Calculated properties

We ran r2SCAN meta-GGA on Ti5Ni2Si2Ge2 in P3m1 and found that its unit cell volume (11 atoms) is 167.4 Å³.

When HfO6PbSc2 in P4/mmm is calculated with DFT (PBE), the unit cell volume (Z = 1) is 128.8 Å³.

When AsCdScTa in Pmmn is calculated with r2SCAN meta-GGA, the unit cell volume (8 atoms) is 165.1 Å³ and the volume per atom is 20.64 Å³.

We ran r2SCAN meta-GGA on wurtzite SiGe in P63mc and found that its unit cell volume is 85.20 Å³, its number of formula units Z is 2 and its volume per atom is 21.30 Å³.

We ran r2SCAN+D3 on CdGe2Na2S6 in Cc and found that its unit cell volume is 1040 Å³, its number of atoms in the cell is 44 and its volume per atom is 23.64 Å³.

When F5FeMn in C2221 is calculated with r2SCAN+U, the unit cell volume is 348.0 Å³ and the number of formula units Z is 4.

When CoCrFe6 in I4/mmm is calculated with DFT (PBEsol) (remark: doubtful), the unit cell volume (Z = 2) is 174.2 Å³.

When BaP3 in C2/m is calculated with DFT (PBEsol), the unit cell volume is 382.4 Å³, the number of atoms in the cell is 16 and the volume per atom is 23.90 Å³.

When F5K2Sb in Cmcm is calculated with r2SCAN meta-GGA, the unit cell volume (Z = 4) is 541.1 Å³.

We ran DFT (PBE) on Ga3PSb2 in Imm2 and found that its unit cell volume (Z = 2) is 319.6 Å³.

We ran r2SCAN meta-GGA on PPa2Sb in R-3m and found that its unit cell volume (hexagonal axes) is 304.8 Å³ and its number of formula units Z is 3.

We ran r2SCAN meta-GGA on Al38N39V in P31m and found that its unit cell volume (78 atoms) is 815.9 Å³.

When Mn2MoSi in Fm-3m is calculated with DFT (PBEsol), the unit cell volume is 187.5 Å³ and the number of formula units Z is 4.

We ran r2SCAN meta-GGA on AgPd2Sc2 in P4/mbm and found that its unit cell volume (Z = 2) is 184.1 Å³.

When LaSr3Pd in I4mm is calculated with DFT (PBEsol), the unit cell volume (Z = 2) is 416.2 Å³.

We ran HSEsol on NaO6Si2V pyroxene and found that its unit cell volume is 418.4 Å³ and its number of atoms in the cell is 40.

When tetragonal OSZr in P4/nmm is calculated with DFT (PBE), the unit cell volume (Z = 2) is 83.35 Å³.

When NPScTi2 in Cmcm is calculated with r2SCAN meta-GGA, the unit cell volume is 270.6 Å³ and the number of atoms in the cell is 20.

We ran HSE06 hybrid DFT on Mg3SSnTe3 in Cm and found that its unit cell volume (16 atoms) is 409.8 Å³.

We ran MACE-MPA-0 (machine-learned potential) on AgCa2O6Ru in R3 and found that its unit cell volume (hexagonal axes) is 435.5 Å³, its number of atoms in the cell is 30 and its volume per atom is 14.52 Å³.

When H4Na2Pd in I4/mmm is calculated with r2SCAN+rVV10, the unit cell volume (Z = 2) is 177.1 Å³.

When ZrTiSi2Ge2 in P2 is calculated with r2SCAN meta-GGA, the unit cell volume is 194.4 Å³ and the number of atoms in the cell is 12.

We ran r2SCAN meta-GGA on AlPdZr2 in P4/mmm and found that its unit cell volume (Z = 1) is 74.36 Å³ and its volume per atom is 18.59 Å³.

When InNi7Si16 in Fm-3m is calculated with r2SCAN meta-GGA, the unit cell volume (Z = 4) is 1353 Å³.

When In3O2 in R-3m is calculated with r2SCAN meta-GGA, the unit cell volume (hexagonal axes) is 270.3 Å³ and the number of atoms in the cell is 15.

When Ge4S2SeTe in Pmmm is calculated with r2SCAN meta-GGA, the unit cell volume (8 atoms) is 177.0 Å³.

When AsAu2Ca2Sb in P3m1 is calculated with HSE06 hybrid DFT, the unit cell volume is 144.1 Å³, the number of atoms in the cell is 6 and the volume per atom is 24.02 Å³.

When CoCu2Se3 in Pc is calculated with r2SCAN+rVV10, the unit cell volume (48 atoms) is 816.5 Å³.

When B16WZr7 in P6/mmm is calculated with r2SCAN meta-GGA, the unit cell volume (Z = 1) is 241.4 Å³ and the volume per atom is 10.06 Å³.

We ran SOGGA on Cu3PtRh2 in Pm and found that its unit cell volume is 76.10 Å³ and its number of atoms in the cell is 6.

We ran r2SCAN+U on Be2Cu3O5 in C2 and found that its unit cell volume is 182.8 Å³ and its number of atoms in the cell is 20.

When BRbSe3Tl2 in P-1 is calculated with r2SCAN+rVV10, the unit cell volume is 400.1 Å³, the number of formula units Z is 2 and the volume per atom is 28.58 Å³.